BaYCuNiO5 in P4mm by N12 → D(E) averaged from about 0.4 eV below to about 0.4 eV above EF 0.394 states/eV per atom
Y5Ge3O in P63/mcm by SOGGA → D(E) averaged from about 0.4 eV below to about 0.4 eV above EF 0.404 states/eV per atom
Pu-Pt compound PuPt2 in Fd-3m, point defect Co_Pt, 1 in every 16 substituted by rVV10 (remark: doubtful) → D(E) averaged from about 0.4 eV below to about 0.4 eV above EF 2.123 states/eV per atom, spin polarization near the Fermi level 78.18 %, total spin magnetic moment of the cell 40.44 μ_B, maximum spin magnetic moment on a single atom 4.997 μ_B
Y-Zn-Al compound Y4Zn3Al in Pmmm, point defect V_Y[0] (next to 2 Al and 6 Zn), 32-atom supercell by DFT (PBEsol) → D(E) averaged from about 0.4 eV below to about 0.4 eV above EF 0.820 states/eV per atom
La-Mn compound LaMn2 in Fd-3m by DFT-LDA (remark: not the ground state) → D(E) averaged from about 0.4 eV below to about 0.4 eV above EF 1.414 states/eV per atom, spin polarization near the Fermi level 9.00 %, maximum spin magnetic moment on a single atom 1.506 μ_B, magnetocrystalline anisotropy per atom (positive favours an easy axis over an easy plane) 0.000 meV/atom, uniaxial magnetocrystalline anisotropy constant Ku (positive for easy axis) 0.000 MJ/m³, orbital magnetic moment of the most magnetic element -0.008 μ_B
SrCaCuO2F2 in Cmcm by HSE06 hybrid DFT → D(E) averaged from about 0.4 eV below to about 0.4 eV above EF 0.084 states/eV per atom
Mo-Rh-Pt compound Mo2RhPt in Pmm2, point defect V_Pt[0], 32-atom supercell by DFT (PBEsol) → D(E) averaged from about 0.4 eV below to about 0.4 eV above EF 0.730 states/eV per atom
Mn-Pt-Au compound Mn5Pt4Au in P4/mmm, treated as non-magnetic by DFT-LDA → D(E) averaged from about 0.4 eV below to about 0.4 eV above EF 1.782 states/eV per atom